DFT results

r²SCAN gives Sc2MgCoC (space group P4/mmm) a mean atoms-in-molecules (AIM) basin volume for Sc of 12.6 Å^3, a mean atoms-in-molecules (AIM) basin volume for Mg of 11.2 Å^3, a mean atoms-in-molecules (AIM) basin volume for Co of 23.1 Å^3 and a mean atoms-in-molecules (AIM) basin volume for C of 13.8 Å^3.
r2SCAN+rVV10 predicts that YMo6Te8 (space group R-3, rhombohedral) has a mean atoms-in-molecules (AIM) basin volume for Y of 17.1 Å^3, a mean atoms-in-molecules (AIM) basin volume for Mo of 15.4 Å^3 and a mean atoms-in-molecules (AIM) basin volume for Te of 32.1 Å^3.
r2SCAN+rVV10 predicts that Ba2GeP2 (space group P2_1/c, monoclinic) has a mean atoms-in-molecules (AIM) basin volume for Ba of 27.8 Å^3, a mean atoms-in-molecules (AIM) basin volume for Ge of 21.8 Å^3 and a mean atoms-in-molecules (AIM) basin volume for P of 34.8 Å^3.
r2SCAN+rVV10 predicts that BaPdTe (space group P6_3/mmc, hexagonal) has a mean atoms-in-molecules (AIM) basin volume for Ba of 26.6 Å^3, a mean atoms-in-molecules (AIM) basin volume for Pd of 25.6 Å^3 and a mean atoms-in-molecules (AIM) basin volume for Te of 34.3 Å^3.
r2SCAN+U predicts that Ba6UO8 (space group Fm-3m, cubic) has a mean atoms-in-molecules (AIM) basin volume for Ba of 27.0 Å^3, a mean atoms-in-molecules (AIM) basin volume for U of 15.5 Å^3 and a mean atoms-in-molecules (AIM) basin volume for O of 18.4 Å^3.
r²SCAN gives Sc6PtGa5 (space group Cmmm, orthorhombic) a mean atoms-in-molecules (AIM) basin volume for Sc of 11.8 Å^3, a mean atoms-in-molecules (AIM) basin volume for Pt of 29.1 Å^3 and a mean atoms-in-molecules (AIM) basin volume for Ga of 24.6 Å^3.
r²SCAN predicts that MoPt2-type VPt2 (space group Immm, orthorhombic) has a mean atoms-in-molecules (AIM) basin volume for V of 9.4 Å^3 and a mean atoms-in-molecules (AIM) basin volume for Pt of 17.1 Å^3.
r²SCAN gives Pd3SnTe (space group Pmc2_1, orthorhombic) a mean atoms-in-molecules (AIM) basin volume for Pd of 18.6 Å^3, a mean atoms-in-molecules (AIM) basin volume for Sn of 17.8 Å^3 and a mean atoms-in-molecules (AIM) basin volume for Te of 27.4 Å^3.
r2SCAN+rVV10 gives BiTiAsO5 (space group P-1) a mean atoms-in-molecules (AIM) basin volume for Bi of 20.8 Å^3, a mean atoms-in-molecules (AIM) basin volume for Ti of 7.1 Å^3, a mean atoms-in-molecules (AIM) basin volume for As of 15.7 Å^3 and a mean atoms-in-molecules (AIM) basin volume for O of 13.6 Å^3.
r2SCAN+rVV10 gives Hg2SiSe4 (space group I-4, tetragonal) a mean atoms-in-molecules (AIM) basin volume for Hg of 25.8 Å^3, a mean atoms-in-molecules (AIM) basin volume for Si of 8.8 Å^3 and a mean atoms-in-molecules (AIM) basin volume for Se of 30.1 Å^3.
r²SCAN predicts that yttrium polyphosphate (YP3O9) (space group C222_1, orthorhombic) has a mean atoms-in-molecules (AIM) basin volume for Y of 12.3 Å^3, a mean atoms-in-molecules (AIM) basin volume for P of 2.8 Å^3 and a mean atoms-in-molecules (AIM) basin volume for O of 15.8 Å^3.
r²SCAN predicts that MgIn4Sn4 (space group I4/mmm, tetragonal) has a mean atoms-in-molecules (AIM) basin volume for Mg of 8.3 Å^3, a mean atoms-in-molecules (AIM) basin volume for In of 26.1 Å^3 and a mean atoms-in-molecules (AIM) basin volume for Sn of 30.7 Å^3.
r²SCAN gives CaCu2S2 (space group I4_1/amd, tetragonal) a mean atoms-in-molecules (AIM) basin volume for Ca of 13.4 Å^3, a mean atoms-in-molecules (AIM) basin volume for Cu of 16.5 Å^3 and a mean atoms-in-molecules (AIM) basin volume for S of 26.1 Å^3.
r²SCAN predicts that HfZrNi2 (space group Amm2) has a mean atoms-in-molecules (AIM) basin volume for Hf of 14.7 Å^3, a mean atoms-in-molecules (AIM) basin volume for Zr of 14.3 Å^3 and a mean atoms-in-molecules (AIM) basin volume for Ni of 18.0 Å^3.
r2SCAN+rVV10 predicts that CsNa2Cd2Cl7 (space group I4/mmm, tetragonal) has a mean atoms-in-molecules (AIM) basin volume for Cs of 37.8 Å^3, a mean atoms-in-molecules (AIM) basin volume for Na of 8.5 Å^3, a mean atoms-in-molecules (AIM) basin volume for Cd of 15.8 Å^3 and a mean atoms-in-molecules (AIM) basin volume for Cl of 31.3 Å^3.
r²SCAN predicts that Sr2ScOsO6 (space group P21/c) has a mean atoms-in-molecules (AIM) basin volume for Sr of 16.0 Å^3, a mean atoms-in-molecules (AIM) basin volume for Sc of 8.0 Å^3, a mean atoms-in-molecules (AIM) basin volume for Os of 10.4 Å^3 and a mean atoms-in-molecules (AIM) basin volume for O of 12.9 Å^3.
r²SCAN predicts that TiNbPt2 (space group Cmmm, orthorhombic) has a mean atoms-in-molecules (AIM) basin volume for Ti of 9.9 Å^3, a mean atoms-in-molecules (AIM) basin volume for Nb of 13.3 Å^3 and a mean atoms-in-molecules (AIM) basin volume for Pt of 19.9 Å^3.
r2SCAN+rVV10 gives Ge2Se3 (space group R-3m, rhombohedral) a mean atoms-in-molecules (AIM) basin volume for Ge of 15.1 Å^3 and a mean atoms-in-molecules (AIM) basin volume for Se of 26.8 Å^3.
r²SCAN predicts that SrPd2SiAs (space group I4mm) has a mean atoms-in-molecules (AIM) basin volume for Sr of 17.4 Å^3, a mean atoms-in-molecules (AIM) basin volume for Pd of 19.8 Å^3, a mean atoms-in-molecules (AIM) basin volume for Si of 15.4 Å^3 and a mean atoms-in-molecules (AIM) basin volume for As of 22.5 Å^3.
r2SCAN+rVV10 gives CoPtS4 (space group C2/m, monoclinic) a mean atoms-in-molecules (AIM) basin volume for Co of 9.2 Å^3, a mean atoms-in-molecules (AIM) basin volume for Pt of 15.6 Å^3 and a mean atoms-in-molecules (AIM) basin volume for S of 18.3 Å^3.
r²SCAN predicts that SrPd4Zn8 (space group I4/mmm, tetragonal) has a mean atoms-in-molecules (AIM) basin volume for Sr of 17.5 Å^3, a mean atoms-in-molecules (AIM) basin volume for Pd of 18.8 Å^3 and a mean atoms-in-molecules (AIM) basin volume for Zn of 14.7 Å^3.
r²SCAN gives Sc5NiZn4 (space group P4/mmm, tetragonal) a mean atoms-in-molecules (AIM) basin volume for Sc of 12.0 Å^3, a mean atoms-in-molecules (AIM) basin volume for Ni of 22.5 Å^3 and a mean atoms-in-molecules (AIM) basin volume for Zn of 24.1 Å^3.
r2SCAN+U predicts that titanium metaphosphate (TiP3O9) (space group Cc, monoclinic) has a mean atoms-in-molecules (AIM) basin volume for Ti of 8.2 Å^3, a mean atoms-in-molecules (AIM) basin volume for P of 2.8 Å^3 and a mean atoms-in-molecules (AIM) basin volume for O of 16.4 Å^3.
r²SCAN predicts that anti-ThCr2Si2-type Dy2BiO2 has a mean atoms-in-molecules (AIM) basin volume for Dy of 15.5 Å^3, a mean atoms-in-molecules (AIM) basin volume for Bi of 43.6 Å^3 and a mean atoms-in-molecules (AIM) basin volume for O of 12.8 Å^3.